{"formula": "carbon diselenide (CSe2)", "sg": "Pa-3, No. 205", "xc": "PET-OMat-S+D3(BJ) (machine-learned potential)", "unit-cell volume [Å³]": 356.2, "number of atoms in the cell": 12, "volume per atom [Å³]": 29.68}
{"formula": "manganese vanadium gallium sulfide (Mn2V3GaS8)", "sg": "R-3m, No. 166", "xc": "HISS", "remark": "not the ground state", "conventional cell volume (hexagonal axes) [Å³]": 807.5, "number of formula units Z": 3, "volume per atom [Å³]": 19.23}
{"formula": "iridium molybdenum tungsten oxide (Ir2MoWO10)", "sg": "Cm, No. 8", "xc": "PET-MAD-S 1.6 (machine-learned potential)", "unit-cell volume [Å³]": 363.2, "number of formula units Z": 2, "volume per atom [Å³]": 12.97}
{"formula": "Sc2PSbO8", "sg": "Cmmm", "xc": "r²SCAN", "unit-cell volume (Z = 2) [Å³]": 255.9}
{"formula": "Mg2PI", "sg": "R3m, No. 160", "xc": "PET-OMat-S+D3(BJ) (machine-learned potential)", "volume of the unit cell (hexagonal axes, 12 atoms) [Å³]": 347.2}
{"formula": "KGdPd4", "sg": "F-43m", "xc": "r²SCAN", "cell volume (24 atoms) [Å³]": 459.6}
{"formula": "Zn2LaCP", "sg": "P4mm, No. 99", "xc": "PBE", "unit cell volume [Å³]": 92.88, "number of formula units Z": 1}
{"formula": "cesium aluminum fluoride (Cs2AlF6)", "sg": "Fm-3m, No. 225", "xc": "r²SCAN", "cell volume V [Å³]": 721.1, "number of formula units Z": 4}
{"formula": "hafnium tantalum oxide (HfTa2O6)", "sg": "P-3m1, No. 164", "xc": "PBEsol", "unit cell volume (Z = 1) [Å³]": 91.71, "volume per atom [Å³]": 10.19}
{"formula": "CuSbF4", "sg": "Cmmm, No. 65", "xc": "PBEsol", "unit-cell volume [Å³]": 176.9, "number of formula units Z": 2}
{"formula": "Ag2FeC2O6", "sg": "R-3, No. 148", "xc": "PBE+U", "volume of the conventional unit cell (hexagonal axes) [Å³]": 390.4, "number of formula units Z": 3}
{"formula": "B3 beryllium telluride", "xc": "r²SCAN", "unit cell volume (Z = 4) [Å³]": 181.1}
{"formula": "SnGe4S3Te2", "sg": "R3m", "xc": "rev-vdW-DF2", "unit cell volume (hexagonal axes) [Å³]": 723.3, "number of formula units Z": 3, "volume per atom [Å³]": 24.11}
{"formula": "PaBeSi", "sg": "P63/mmc", "xc": "r²SCAN", "conventional cell volume [Å³]": 103.3, "number of formula units Z": 2}
{"formula": "intermetallic CaNdNi6", "sg": "R3m, No. 160", "xc": "r²SCAN", "unit-cell volume (hexagonal axes) [Å³]": 1041, "number of atoms in the cell": 72}
{"formula": "Y4AsBi3", "sg": "Cmmm, No. 65", "xc": "HSE06", "conventional cell volume [Å³]": 473.0, "number of formula units Z": 2}